DFT results

Crystal, Space group, Method, Magnetization due to electron spin [T]
TiV3Fe4, P4/mmm, r²SCAN + spin-orbit coupling, 0.33
Pt₄Fe₅, "I4/mmm, no. 139", r²SCAN + spin-orbit coupling, 1.57